First-principles data

Task: estimate the DFT (r2SCAN) result for MoRhTa2 [No. 123].
Answer: formation energy relative to the convex hull 25 meV atom⁻¹, cohesive energy per atom 7.11 eV atom⁻¹, density of states at the Fermi energy 0.64 per eV per atom, bare electronic specific heat coefficient γ 6.00 mJ/(mol K²), mass density 14.31 g cm⁻³ and spin-orbit-corrected formation energy per atom -0.375 eV atom⁻¹

Task: estimate the DFT (r2SCAN) result for FeOSe [No. 14].
Answer: phonon contribution to the entropy (T = 50 K) 7.2 J/(mol K), phonon contribution to the entropy (T = 100 K) 26.1 J/(mol K), phonon contribution to the entropy (T = 200 K) 61.5 J/(mol K), phonon contribution to the entropy (T = 298 K) 87.6 J/(mol K), phonon contribution to the entropy (T = 600 K) 137.1 J/(mol K) and phonon contribution to the entropy (T = 1000 K) 174.6 J/(mol K)

Q: What does DFT (r2SCAN) give for MnO8Pd3 [No. 166]?
A: The phonon contribution to the entropy (T = 50 K) is 10 J/(mol K), the phonon contribution to the entropy (T = 100 K) is 35 J/(mol K), the phonon contribution to the entropy (T = 200 K) is 103 J/(mol K), the phonon contribution to the entropy (T = 298 K) is 175 J/(mol K), the phonon contribution to the entropy (T = 600 K) is 347 J/(mol K) and the phonon contribution to the entropy (T = 1000 K) is 491 J/(mol K).

Q: What does PBEsol+DMFT give for Cu4Se2SiTe4Ti [No. 8]?
A: The linear specific heat coefficient γ is 7.98 mJ/(mol K²).

Task: estimate the r2SCAN+rVV10, harmonic, at constant volume result for Cl3NaSn [No. 161].
Answer: constant-volume heat capacity at 298 K (r2SCAN, harmonic approximation) 119.5 J/(mol K)

Q: What does PBEsol+DMFT give for NbRhTaTi(110) [No. 216] (6.7 Å film)?
A: The linear specific heat coefficient γ is 12.056 mJ/(mol K²).

Q: What does DFT (r2SCAN) give for Sr2AuIn3 [Cm]?
A: The formation energy relative to the convex hull is 20 meV atom⁻¹, the cohesive energy per atom is 3.03 eV atom⁻¹, the density of states at the Fermi energy is 0.49 per eV per atom, the bare electronic specific heat coefficient γ is 6.84 mJ/(mol K²), the mass density is 7.05 g cm⁻³ and the spin-orbit-corrected formation energy per atom is -0.672 eV atom⁻¹.

Q: What does r2SCAN+rVV10 give for AsS4Tl3 [No. 62]?
A: The phonon contribution to the entropy (T = 50 K) is 88.0 J/(mol K), the phonon contribution to the entropy (T = 100 K) is 171.2 J/(mol K), the phonon contribution to the entropy (T = 200 K) is 281.6 J/(mol K), the phonon contribution to the entropy (T = 298 K) is 353.6 J/(mol K), the phonon contribution to the entropy (T = 600 K) is 488.8 J/(mol K) and the phonon contribution to the entropy (T = 1000 K) is 589.6 J/(mol K).

Task: estimate the DFT (r2SCAN) result for Ca2RhIrSb2 [Ibam].
Answer: formation energy relative to the convex hull 88 meV atom⁻¹, cohesive energy per atom 4.40 eV atom⁻¹, density of states at the Fermi energy 0.48 per eV per atom, bare electronic specific heat coefficient γ 6.84 mJ/(mol K²), mass density 7.55 g cm⁻³ and spin-orbit-corrected formation energy per atom -0.759 eV atom⁻¹

Task: estimate the DFT (r2SCAN) result for SnTa6Ti [No. 38].
Answer: formation energy relative to the convex hull 75 meV atom⁻¹, cohesive energy per atom 7.01 eV atom⁻¹, density of states at the Fermi energy 1.00 per eV per atom, bare electronic specific heat coefficient γ 18.88 mJ/(mol K²), mass density 14.22 g cm⁻³ and spin-orbit-corrected formation energy per atom -0.052 eV atom⁻¹

As measured, NV (B1, Fm-3m) at ambient pressure has a Sommerfeld coefficient of 8.6 mJ/(mol K²) (low-temperature specific heat).
Q: What does PBEsol+DMFT give for cubic NV (at 8 GPa)?
A: The linear specific heat coefficient γ is 5.610 mJ/(mol K²).

Q: What does PBEsol+DMFT give for B6Mo2W [No. 166]?
A: The linear specific heat coefficient γ is 8.307 mJ/(mol K²).

Experiment gives Sb2Te3 (R-3m) a heat capacity of 128.7 J/(mol K) (298.15 K).
Q: What does r2SCAN+rVV10, quasi-harmonic to first order, at constant pressure, with the electrons' part, if any give for rhombohedral Sb2Te3 [No. 166]?
A: The constant-pressure heat capacity Cp at 300 K computed with the r2SCAN functional is 124.5 J/(mol K).

Q: What does DFT (r2SCAN) give for Al5IrMg [No. 123]?
A: The formation energy relative to the convex hull is 51 meV atom⁻¹, the cohesive energy per atom is 4.21 eV atom⁻¹, the density of states at the Fermi energy is 0.29 per eV per atom, the bare electronic specific heat coefficient γ is 4.83 mJ/(mol K²), the mass density is 4.92 g cm⁻³ and the spin-orbit-corrected formation energy per atom is -0.380 eV atom⁻¹.

Task: estimate the DFT (r2SCAN) result for ZrMo2Mn9 [Cm].
Answer: formation energy relative to the convex hull 157 meV atom⁻¹, cohesive energy per atom 3.72 eV atom⁻¹, density of states at the Fermi energy 0.64 per eV per atom, bare electronic specific heat coefficient γ 18.2 mJ/(mol K²) and mass density 7.59 g cm⁻³

Q: What does DFT (r2SCAN) give for Ta2NiPd6 [P42/mnm]?
A: The formation energy relative to the convex hull is 34 meV atom⁻¹, the cohesive energy per atom is 5.42 eV atom⁻¹, the density of states at the Fermi energy is 0.48 per eV per atom, the bare electronic specific heat coefficient γ is 10.17 mJ/(mol K²), the mass density is 13.23 g cm⁻³ and the spin-orbit-corrected formation energy per atom is -0.405 eV atom⁻¹.

Task: estimate the r2SCAN+U result for kieserite-type CoSO4·H2O.
Answer: phonon contribution to the entropy (T = 50 K) 9.0 J/(mol K), phonon contribution to the entropy (T = 100 K) 33.3 J/(mol K), phonon contribution to the entropy (T = 200 K) 86.4 J/(mol K), phonon contribution to the entropy (T = 298 K) 131.4 J/(mol K), phonon contribution to the entropy (T = 600 K) 237.6 J/(mol K) and phonon contribution to the entropy (T = 1000 K) 332.1 J/(mol K)

Task: estimate the DFT (r2SCAN) result for HfInNTi [No. 164].
Answer: formation energy relative to the convex hull 15 meV atom⁻¹, cohesive energy per atom 5.72 eV atom⁻¹, density of states at the Fermi energy 0.41 per eV per atom, bare electronic specific heat coefficient γ 3.92 mJ/(mol K²), mass density 9.46 g cm⁻³ and spin-orbit-corrected formation energy per atom -1.161 eV atom⁻¹

Q: What does DFT (r2SCAN) give for CoIr5 [P-62m]?
A: The formation energy relative to the convex hull is 66 meV atom⁻¹, the cohesive energy per atom is 6.66 eV atom⁻¹, the density of states at the Fermi energy is 0.84 per eV per atom, the bare electronic specific heat coefficient γ is 11.88 mJ/(mol K²), the mass density is 20.48 g cm⁻³ and the spin-orbit-corrected formation energy per atom is 0.062 eV atom⁻¹.

Q: What does r2SCAN+U give for delafossite CoPdO2 [R-3m]?
A: The phonon contribution to the entropy (T = 50 K) is 2.8 J/(mol K), the phonon contribution to the entropy (T = 100 K) is 13.2 J/(mol K), the phonon contribution to the entropy (T = 200 K) is 38.8 J/(mol K), the phonon contribution to the entropy (T = 298 K) is 62.8 J/(mol K), the phonon contribution to the entropy (T = 600 K) is 119.6 J/(mol K) and the phonon contribution to the entropy (T = 1000 K) is 167.2 J/(mol K).

Q: What does PBEsol+DMFT give for W2CrSi2C5 [P3m1] (on the lattice of W2HfSi2C5)?
A: The linear specific heat coefficient γ is 27.86 mJ/(mol K²).

Task: estimate the DFT (r2SCAN) result for CuSn2 [No. 225].
Answer: softest optical mode frequency at q = 0 (negative if unstable) 111.9 cm^-1, isotropically averaged linear thermal expansion coefficient (TEC) at 300 K 18.75 ppm/K, mode-averaged Grüneisen parameter at T = 300 K 2.198, Cp at 300 K 76.71 J/(mol K) and 298.15 K entropy 135.45 J/(mol K)

Q: What does DFT (r2SCAN) give for CeGe2Mn2 [No. 139]?
A: The formation energy relative to the convex hull is 0.0 meV atom⁻¹, the cohesive energy per atom is 4.24 eV atom⁻¹, the density of states at the Fermi energy is 0.43 per eV per atom, the bare electronic specific heat coefficient γ is 5.10 mJ/(mol K²) and the mass density is 6.90 g cm⁻³.

Q: What does PET-MAD, harmonic, on a structure that the potential relaxed and DFT didn't give for Ga2LaP3 [No. 38]?
A: The upper edge divided by lower edge of the lowest-frequency gap in the phonon spectrum computed with a machine-learning force field (1 without a gap) is 1.03, the ZPE (MLIP) is 39.5 meV atom⁻¹ and the vibrational entropy at 298 K by a learned potential is 177.0 J/(mol K).